formula; space group; theory; result
Cd2BeTe3; Cc; r2SCAN+rVV10; "mass per unit volume 5.71 g cm⁻³; ΔE vs. competing phases 20 meV atom⁻¹; atomization energy per atom 2.82 eV/atom"
Cu3VO3; C2/m; r2SCAN+U; "mass per unit volume 6.25 g cm⁻³; ΔE vs. competing phases 49 meV atom⁻¹; D(EF) 0.14 per eV per atom"